We ran vdW-DF-cx on Nd2Te3 (neodymium sesquitelluride) in Pnma, #62 and found that its volume of the unit cell is 632.4 Å³, its number of atoms in the cell is 20 and its volume per atom is 31.62 Å³.
We ran GGA-PBEsol on orthorhombic NiGe in Pnma and found that its volume of the unit cell is 104.9 Å³ and its number of formula units Z is 4.